With DFT-r2SCAN, we obtain for NiPdAg in P4/nmm, no. 129 a site moments (Ni) of 0.89 μB and a site moments (Pd) of 0.16 μB.